Calculated properties

formula	space group	theory	energy above hull [meV/atom]	cohesive energy [eV/atom]	states at Fermi level [per eV per atom]	unenhanced Sommerfeld coefficient [mJ/(mol K²)]	density [g/cm³]
Mg6RhAg	I4/mmm	DFT-r2SCAN	40	2.53	0.32	6.00	3.87